At the HSE12+SOC level, V4C3 [R-3m] shows a volume of the unit cell (hexagonal axes) of 197.5 Å³ and a number of formula units Z of 3.
According to HISS, Pt$_8$Zr [#139] has a volume of the unit cell (18 atoms) of 277.9 Å³.